Computed values

In<sub>3</sub>AlN<sub>4</sub> (R3m, rhombohedral); SevenNet-0 (machine-learned potential); unit cell volume (hexagonal axes): 352.5 Å³; number of formula units Z: 3; volume per atom: 14.69 Å³
TaNbO<sub>5</sub> (P2/m, monoclinic); PBEsol; unit cell volume: 242.9 Å³; number of atoms in the cell: 14
paraguanajuatite (Bi<sub>2</sub>Se<sub>3</sub>); MACE-MPA-0+D3(BJ) (machine-learned potential); unit cell volume (hexagonal axes, 15 atoms): 424.3 Å³; volume per atom: 28.29 Å³
Sr5I2O12 (P1); PBE; unit cell volume (Z = 1): 303.1 Å³
ordered TiGe<sub>0.25</sub>Si<sub>1.75</sub> (P4mm, tetragonal); HSE12s+SOC; unit cell volume: 169.9 Å³; number of atoms in the cell: 12
SnSi3 (C2/m); MACE-MPA-0 (machine-learned potential); unit cell volume: 381.5 Å³; number of formula units Z: 4; volume per atom: 23.85 Å³
PdNiSn<sub>8</sub> (C222, orthorhombic); PBEsol; unit cell volume: 457.7 Å³; number of atoms in the cell: 20
trigonal BaSi<sub>2</sub>; HSE06; unit cell volume (3 atoms): 76.20 Å³
NaAu (Fm-3m); PBE; unit cell volume (Z = 4): 221.0 Å³; volume per atom: 27.62 Å³
SrNiIn<sub>4</sub> (Cmcm, orthorhombic); r²SCAN; unit cell volume (Z = 4): 563.8 Å³; volume per atom: 23.49 Å³
Cd<sub>2</sub>Zn<sub>6</sub>Se<sub>5</sub>STe<sub>2</sub> (Cm, monoclinic); PET-OMat-S (machine-learned potential); unit cell volume: 836.4 Å³; number of formula units Z: 2
Ga2PN (R3m); PET-OMat-S (machine-learned potential); unit cell volume (hexagonal axes): 193.6 Å³; number of formula units Z: 3
ScAg<sub>2</sub>SbS<sub>4</sub> (P2/m, monoclinic); PBEsol; unit cell volume (8 atoms): 155.3 Å³
Al4N3F3 (C2); PBEsol; unit cell volume: 194.2 Å³; number of atoms in the cell: 20
KCdSb (P4/nmm); PBE; unit cell volume (Z = 2): 198.3 Å³
CuGaSeTe (I2<sub>1</sub>2<sub>1</sub>2<sub>1</sub>, orthorhombic); r²SCAN; unit cell volume: 392.4 Å³; number of atoms in the cell: 16
HgCd<sub>2</sub>ZnTe<sub>4</sub> (I-4, tetragonal); PBEsol; unit cell volume: 520.5 Å³; number of atoms in the cell: 16
SrAg<sub>6</sub>Sn<sub>2</sub> (P4/mmm, tetragonal); r²SCAN; unit cell volume: 198.9 Å³; number of atoms in the cell: 9; volume per atom: 22.10 Å³
Sn<sub>4</sub>S<sub>6</sub>TeSe (P1, triclinic); rVV10; unit cell volume: 312.6 Å³; number of formula units Z: 1
Cs<sub>2</sub>Ni<sub>4</sub>Se<sub>3</sub>S (Amm2, orthorhombic); SevenNet-l3i5 (machine-learned potential) (remark: doubtful: it relaxed to a cell whose proportions differ from the given one's by over 8%); unit cell volume: 469.3 Å³; number of formula units Z: 2
CaO (Pm-3m, cubic); AM05; unit cell volume: 24.40 Å³; number of atoms in the cell: 2
Mn<sub>3</sub>Co<sub>6</sub>Ga<sub>2</sub>Sn (P-3m1, trigonal); PBEsol; unit cell volume: 140.8 Å³; number of atoms in the cell: 12
rock-salt ThN (Fm-3m); rVV10; unit cell volume (8 atoms): 142.6 Å³; volume per atom: 17.83 Å³
CsK<sub>2</sub>InBr<sub>4</sub> (I4/mmm, tetragonal); PET-OMAD-S (machine-learned potential); unit cell volume: 608.7 Å³; number of formula units Z: 2
CrIr<sub>2</sub>Zn (Cmmm, orthorhombic); PBEsol; unit cell volume: 105.1 Å³; number of formula units Z: 2
InAs (P-6m2, hexagonal); TPSS; unit cell volume: 45.15 Å³; number of formula units Z: 1
ZnMnSnO<sub>4</sub> (P4<sub>1</sub>22, tetragonal); r2SCAN+U; unit cell volume (Z = 4): 336.8 Å³; volume per atom: 12.03 Å³
Te<sub>2</sub>P<sub>2</sub>S (C2/m, monoclinic); r2SCAN+D3(BJ); unit cell volume (10 atoms): 231.7 Å³
PdSc<sub>16</sub>W<sub>15</sub>N<sub>48</sub> (P1, triclinic); r²SCAN; unit cell volume (80 atoms): 928.8 Å³
A15 Nb; PBEsol; unit cell volume (8 atoms): 143.7 Å³; volume per atom: 17.96 Å³
TaBO<sub>4</sub> (Pmmn, orthorhombic); HSE06; unit cell volume: 277.7 Å³; number of formula units Z: 4; volume per atom: 11.57 Å³
Pb2TiVO6 (P4/mmm); r²SCAN; unit cell volume (10 atoms): 119.5 Å³